First-principles data

Formula, Symmetry, Case, Method, Remark, Result
triclinic SrZn3Ga9, P-1, "neutral vacancy on the Ga sublattice (next to 10 Ga, 1 Sr and 3 Zn), 26-atom cell", PBEsol, -, mean outward relaxation of the nearest neighbours around the defect -0.074 angstrom; largest displacement magnitude among host-lattice atoms 0.259 angstrom
tetragonal Cr3GeN, P-42_1m, -, r²SCAN, -, mean atoms-in-molecules (AIM) charge on Cr 0.91 e; mean atoms-in-molecules (AIM) charge on Ge -1.02 e; mean atoms-in-molecules (AIM) charge on N -1.70 e
rhombohedral CaZrO3, R3c, -, r²SCAN, -, magnitude of e²qQ/h at the Zr site 13.0 MHz; highest pure quadrupole resonance frequency of zirconium 3.91 MHz; main component V_zz of the EFG tensor at O -0.77 ×10²¹ V/m²; O quadrupolar asymmetry parameter η_Q 0.57; magnitude of e²qQ/h at the O site 0.476 MHz; highest pure quadrupole resonance frequency of oxygen 0.135 MHz
LaLuO3/LaScO3 on BaSnO3(001), -, -, a dielectric-dependent hybrid+SOC, this method failed a lab check: barrier for electrons, CBO (LaScO3 − LaLuO3) -0.837 eV
LaPdGa5, P4/mmm, -, PBEsol, -, calculated E_gap 0.00 eV
orthorhombic FeIn2PuO8, Cmmm, -, r2SCAN+U shifted to the HSE06 gap, -, calculated offset of the absorption onset above the band gap 0.02 eV; direct-transition absorption onset at α = 10 × 10⁴ cm⁻¹ 2.30 eV; maximum theoretical PV efficiency for a 0.5-micrometer-thick absorber (direct absorption only) 21.4 %
tetragonal Y2LaCu, P4mm, -, PET-OMat-S (machine-learned potential), -, lowest zone-center optical phonon frequency (negative if imaginary) 68.08 cm^-1
tetragonal Ca2AlO3F, P4/nmm, -, r²SCAN, -, convex hull distance ΔE_hull 23 meV atom⁻¹; cohesive energy 5.93 eV per atom; density 3.56 g/cm³
monoclinic AgInTiTe3, P2_1/m, -, r2SCAN+rVV10, -, first-neighbor distance r(Ag–Te) 2.72 angstrom; first-neighbor distance r(Ti–Te) 2.73 angstrom; first-neighbor distance r(In–Te) 3.28 angstrom
Li3TeS3Br, R3m, -, r²SCAN, -, density of states effective mass for electrons 0.76 m₀; 300 K effective density of conduction-band states N_C 1.7e+19 cm^-3; energy offset of the second conduction band from the first 0.57 eV; effective mass of a hole (m*_h) 1.2 m₀; DOS effective mass m*_DOS (holes) 3.6 m₀; hole effective density of states (Nv) at 300 K 1.7e+20 cm^-3
melt-quenched amorphous Si0.56Zr0.24Al0.2O0.76N0.76, -, -, r2SCAN+rVV10, a learned potential made the glass; this method failed its lab check; its conductivities tend to be low, diffuson thermal conductivity (Allen-Feldman) at 300 K 1.01 W m⁻¹ K⁻¹; α(300 K) 0.465 mm²/s
β-Cu2P2O7, -, -, r2SCAN+U, -, avg. spin mag. moment per Cu (own + induced) 1 μ_B
triclinic Ba7MgGe8O24, P1, -, HSE06, -, calculated E_gap 5.24 eV
AuSnTe, P3m1, -, r2SCAN+rVV10, -, density of states at the Fermi level with spin-orbit coupling 0.38 per eV per atom
tetragonal LiAc2Pt4Si3, P-4m2, -, r²SCAN, -, Fermi-level density of states 0.50 per eV per atom
orthorhombic CaMgGa, Pmmn, -, r²SCAN, -, width of the energy range where the principal components of Re ε differ in sign 0.45 eV; mean imaginary dielectric constant ε₂ due to interband transitions at wavelengths of 800 to 2500 nm 25
cubic SmRh3C, Pm-3m, -, r²SCAN, -, real permittivity ε′ at 633 nm 16; imaginary permittivity ε″ at 633 nm 20
trigonal VCr3Al2C2(10-10), P3m1, "terminated by Al (out of VCrAl), with 2 Cr (out of Cr2Al) and 2 C beneath and, on the other side, terminated by Al (out of Cr2Al), with VCr (out of VCrAl) and 2 C beneath", r²SCAN, -, "average surface formation energy 2.00 J m-2; average of the principal surface stresses (mean of both faces, tension positive) 1.3 N/m"
tetragonal ScFeRh4Ga2, P4/mmm, -, r²SCAN, -, main component V_zz of the EFG tensor at Sc 0.21 ×10²¹ V/m²; Sc quadrupolar asymmetry parameter η_Q 0.00; magnitude of e²qQ/h at the Sc site 1.13 MHz; highest pure quadrupole resonance frequency of scandium 0.243 MHz; main component V_zz of the EFG tensor at Fe 2.51 ×10²¹ V/m²; Fe quadrupolar asymmetry parameter η_Q 0.00
triclinic Na2Ni(CN)4·3H2O, P-1, -, r2SCAN+rVV10, -, 11 component of the elastic stiffness tensor in Voigt notation 22.7 GPa; 12 component of the elastic stiffness tensor in Voigt notation 17.0 GPa; 13 component of the elastic stiffness tensor in Voigt notation 18.0 GPa; 22 component of the elastic stiffness tensor in Voigt notation 50.5 GPa; 23 component of the elastic stiffness tensor in Voigt notation 27.4 GPa; 33 component of the elastic stiffness tensor in Voigt notation 55.8 GPa
orthorhombic Mn8Ru6Si4Bi5, Cmmm, -, r²SCAN, -, magnetic moment 0.00 Bohr magnetons per atom
tetragonal ScZrAuIn, P4mm, -, r²SCAN, -, reflectance at 450 nm 43 %; reflectance at 550 nm 45 %; reflectance at 633 nm 48 %; reflectance at 650 nm 49 %
Rh4Fe, R-3m, -, PBEsol, -, volume per atom 13.1 Å3/atom
"tetragonal CdZnTe2(001) [zincblende (100)] on tetragonal HgCdTe2(001) [zincblende (100)], lattice match 2", -, -, r2SCAN+rVV10, -, work of separation per unit interface area 1.41 J m-2; closest approach of atoms across the junction 2.81 angstrom; interface dipole potential step 0.08 eV
trigonal ScTe2, P-3m1, -, rev-vdW-DF2, -, isolated-layer ionization energy IE (work function if metallic) 5.81 eV; ΔE_vac across an isolated layer 0.00 eV; calculated ΔE_g (free-standing 1L − bulk) 0.00 eV; 2D magnetization M_2D of a freestanding layer 0 μB per nm²
spherocobaltite (CoCO3), -, -, vdW-DF3-opt2, -, modulus of elasticity in shear (isotropic) 57.1 GPa; E_iso 149 GPa; isotropic transverse contraction ratio 0.310; C11 249 GPa; C12 116 GPa; C13 83.9 GPa
rhombohedral Bi6WO12, R-3, -, r2SCAN+rVV10, -, gravimetric heat capacity (T = 300 K) 0.246 J g⁻¹ K⁻¹
monoclinic AgMgGaTe3, Cm, holes, r2SCAN+SOC, "The undoped crystal's own electrons and holes change the coefficient by 10 μV/K or more up to 10¹⁸ per cm³ at 600 K and up to 10¹⁹ at 900 K, and the second set's often at heavier doping and lower temperature too. Those values, of which some even have their sign reversed, hang on the gap, and on giving electrons and holes the same relaxation time. r2SCAN usually makes a gap too narrow. HSE06 gives these bands a gap of 0.97 eV", Seebeck coefficient at 600 K and a carrier concentration of 1e+18 cm⁻³ 525 μV/K; Seebeck coefficient at 600 K and a carrier concentration of 1e+19 cm⁻³ 400 μV/K; Seebeck coefficient at 600 K and a carrier concentration of 1e+20 cm⁻³ 208 μV/K; Seebeck coefficient at 600 K and a carrier concentration of 1e+21 cm⁻³ 50 μV/K
substitutional In impurity (Ge or Si site) at the SiO2/Si0.75Ge0.25(001) interface, -, 1.66×10¹⁴ per cm², r²SCAN, includes band bending; an idealized interface; this method failed its lab check, dopant-induced potential step at the SiO2/Si0.75Ge0.25 interface (positive when SiO2 bands rise relative to Si0.75Ge0.25) 0.22 eV
B2 CoBe, -, -, r²SCAN, -, modulus of elasticity in shear 120 GPa; Young's modulus of elasticity 302 GPa
K2TcBr5Cl, I4mm, -, r2SCAN+rVV10 shifted to the HSE06 gap, -, calculated offset of the absorption onset above the band gap 0.26 eV; direct-transition absorption onset at α = 10 × 10⁴ cm⁻¹ 2.98 eV; α_dir(589 nm) 0.00 per μm; maximum theoretical PV efficiency for a 0.5-micrometer-thick absorber (direct absorption only) 7.6 %
hexagonal Ba3Rh2ZrO9, P6_3/mmc, -, r²SCAN, -, ρλ along the worst axis 192 ×10⁻¹⁶ Ω m²; transport spin polarization -100 %